r2SCAN+rVV10 run on orthorhombic CsBr₄Cl [Cmcm] finished: conventional cell volume = 864.0 Å³, number of formula units Z = 4
r2SCAN run on orthorhombic Au₅Ag₆Ga [Immm] finished: volume of the unit cell = 414.1 Å³, number of atoms in the cell = 24, volume per atom = 17.26 Å³
r2SCAN run on tetragonal Cu₂HgTiS₄ [P4̄2m] finished: cell volume = 181.4 Å³, number of atoms in the cell = 8
PET-OMat-S (machine-learned potential) run on orthorhombic Ti₂Cu₇ [Fmmm] finished: unit-cell volume = 466.6 Å³, number of atoms in the cell = 36
PBE+D3(BJ) run on trigonal TiS₂ (titanium(IV) sulfide) [P3̄m1] finished: unit-cell volume = 53.76 Å³, number of formula units Z = 1
MS-B86bl run on orthorhombic In₈Al₂AsPSb₈ [C222] finished: unit cell volume = 1310 Å³, number of formula units Z = 2
r2SCAN+rVV10 run on orthorhombic LaOH [Fddd] finished: conventional cell volume = 831.0 Å³, number of atoms in the cell = 48
PET-OMat-S (machine-learned potential) run on monoclinic Pt₃Si [C2/m] finished: unit cell volume (Z = 4) = 242.8 Å³